Computed values

| Compound | Symmetry | System | Method | Remark | Result |
|---|---|---|---|---|---|
| tetragonal GaPd₂Ba₅ | I4/mcm | - | r²SCAN | - | log moment slope with log volume 0.44; hydrostatic bulk modulus 23.0 GPa |
| chalcopyrite BeGeN₂ | - | evaluated at temperature T = 300 K | r²SCAN | - | lattice thermal conductivity 79 W/(m K); isotopically pure lattice thermal conductivity 95 W/(m K); lattice thermal conductivity in 100 nm grains 25 W/(m K); lattice thermal diffusivity 30 mm²/s; isochoric heat capacity 2.63 MJ/(m³ K); heat capacity weighted anharmonic linewidth percent of frequency 0.23 |
| orthorhombic AuW | Cmme | - | PBEsol | - | formation energy 0.22 eV/atom |
| trigonal FeBi₂O₆ | P321 | - | r²SCAN+U | - | volume 12.9 Å³/atom |
| triclinic C₁₄H₁₂ClN₃OS | P1̄ | - | r²SCAN+rVV10 | - | mean Bader charge (C) 0.26 e; mean Bader charge (H) 0.15 e; mean Bader charge (O) -1.20 e; mean Bader charge (N) -1.33 e; mean Bader charge (S) 0.02 e; mean Bader charge (Cl) -0.25 e |
| 2H-CoAgO₂ | P6₃/mmc | - | r²SCAN+U | - | bulk over shear modulus 3.13; longitudinal sound speed 5.95 km/s; transverse sound speed 2.81 km/s; mean sound speed 3.17 km/s; Debye temperature 425 K; minimum lattice thermal conductivity 1.3 W/(m K) |
| cubic GaMg₂Li | Fm3̄m | - | HSE06 + SOC | - | undoped Seebeck coefficient with scattering by density of states (300 K) 4 μV/K; undoped Seebeck coefficient with scattering by density of states (600 K) 11 μV/K; undoped Seebeck coefficient with scattering by density of states (900 K) 17 μV/K |
| LaScO3/Ba0.5Pb0.5Hf0.75Ti0.25O3 on PrScO3(001) | - | - | a dielectric-dependent hybrid + SOC | - | hole barrier from the first layer into the second -0.601 eV; calculated first layer's gap 6.182 eV; calculated second layer's gap 3.696 eV |
| tetragonal GaPt₉Hf₂ | P4/mmm | neutral Hf-site vacancy (V_Hf), 24-atom host supercell, chemical potentials taken from the elemental phases | r²SCAN+SOC | doubtful: it includes the strain energy of another functional's geometry | formation energy 5.56 eV |
| Ba2CaCrO6 | Fm-3m | - | r²SCAN | - | electrons per atom (filled shells, Ba 5p) 5.9; band centre from the valence band top (filled shells, Ba 5p) -10.74 eV; electrons per atom (filled shells, Cr 3d) 3.9; band centre from the valence band top (filled shells, Cr 3d) -3.98 eV; electrons per atom (filled shells, O 2p) 5.0; band centre from the valence band top (filled shells, O 2p) -1.95 eV |
| rhombohedral ZnGeF₆ | R3̄ | - | r²SCAN | - | rms displacement along one axis at 298 K (Zn) 0.090 Å; rms displacement along one axis at 298 K (Ge) 0.078 Å; rms displacement along one axis at 298 K (F) 0.109 Å |
| Ag3Cd4F12 | Im-3 | - | r²SCAN | - | magnetisation 0.039 T; spin polarisation at Fermi level -100 % |
| orthorhombic In₄Au₈Zr₇Hf | Amm2 | - | PBEsol | - | volume 19.8 Å³/atom |
| spinel CdAl2O4 | Fd-3m | wavelength: 213, thickness: 1000, diameter: 30, bias: 2, gap: HSE06, bands: semilocal, hole mobility: 2 | HSE06, with r²SCAN's spin-orbit correction | with an input set by hand | calculated band gap in the photodiode 4.49 eV |
| orthorhombic ordered CdS₀.₂₅Se₀.₇₅ | Pmmm | - | r²SCAN | - | volume 22.3 Å³/atom |
| amorphous Hf₃₃.₃₃O₆₆.₆₇ (at.%) | - | Mg replacing Hf (Mg_Hf) | HSE06 | this method missed its lab check; a learned potential made the glass; only 2 of 6 sites gave a value | standard deviation over sites of the vertical level above valence band (charge -2 to -1) 0.01 eV |
| monoclinic GaDy₃Te₂ | C2/m | temperature: 300 | Boltzmann equation in r²SCAN | - | mean width of the phonons, as a share of their frequency, in r2SCAN at 300 K 0.7 %; share of the lattice thermal conductivity that is tunnelling between modes at 300 K by the Boltzmann equation in r2SCAN 3.00 % |
| TlAlGeS3 | P21/m | S vacancy, site 2e at 0.64 0.25 0.4 | r²SCAN with HSE06 band edges | further charges may be stable | unpaired electrons (charge +1) 1; unpaired electrons (charge 0) 0.00 |
| triclinic C₂₀H₁₅ClN₂O | P1̄ | - | r²SCAN+rVV10 | - | energy above hull 184 meV/atom; cohesive energy 5.30 eV/atom; density 1.46 g/cm³ |
| monoclinic AlAgTa | P2/m | - | r²SCAN | - | formation energy -0.15 eV/atom |
| orthorhombic VBi₂O₅ | Ama2 | - | r²SCAN+U | - | mean Bader charge (Bi) 1.97 e; mean Bader charge (V) 2.10 e; mean Bader charge (O) -1.21 e |
| tetragonal AlGa₂InP₄ | I4̄ | - | r²SCAN+D4 | - | static dielectric constant 11.1 |
| monoclinic RhF₄ | P2₁/c | - | r²SCAN+rVV10 | - | electrons per atom (filled shells, Rh 4d) 6.7; band centre from the valence band top (filled shells, Rh 4d) -3.52 eV; electrons per atom (filled shells, F 2p) 5.4; band centre from the valence band top (filled shells, F 2p) -4.15 eV |
| monoclinic Ga₂O₃ | - | pair made of N replacing O and Si replacing Ga (N_O–Si_Ga) | HSE06 | N_O–Si_Ga(+5) is lower with its parts further apart; N_O–Si_Ga(+5) has rearranged away from the named sites; the host may rearrange around N_O–Si_Ga(+5); N_O–Si_Ga(+5) may not be converged | binding energy (positive if they attract) (N_O(+4) + Si_Ga(+1) → N_O–Si_Ga(+5)) -1.62 eV |
| orthorhombic Na₂SiAs₂ | Ibam | - | r²SCAN | - | energy above hull 0.0 meV/atom; cohesive energy 2.99 eV/atom; density 3.11 g/cm³ |
| monoclinic V₂Ta₄C₃S₃ | C2/c | - | r²SCAN | - | states at the Fermi level 0.37 per eV per atom |
| orthorhombic Rh₂MgY₆ | Immm | - | r²SCAN | - | formation energy -0.47 eV/atom |
| GaAl7O12 | R-3 | Al and Ga on each other's sites, charge: 0 | r²SCAN | - | energy to exchange two nearby atoms 0.00 eV |
| trigonal UBaKCl₆ | P3̄1c | - | r²SCAN+U | - | sizes of spin moments (with spin-orbit coupling, U) 2.61 μB; net spin moment (with spin-orbit coupling) 2.90 μB per formula unit |
| rhombohedral Sc₂AsS | R3̄m | - | PBEsol | - | calculated band gap 0.00 eV |
| tetragonal TaGdNaKO₅ | P4/nmm | - | r²SCAN | - | bulk modulus 87 GPa |
| triclinic Au₂BaGeSe₃S | P1 | - | r²SCAN+rVV10 and r²SCAN | - | strongest infrared line 357 cm-1; strongest infrared line's intensity 245 km/mol; total infrared intensity 1074 km/mol; highest polar longitudinal frequency 369 cm-1 |